Computed values

Compound, Symmetry, Case, Theory, net spin moment [μB/atom]
Pt3Ni2In, P4/mmm, -, DFT (LDA), 0.0
CuCa4O5, "I4/m, no. 87", on the lattice of Ca4AgO5, DFT (LDA), 0.0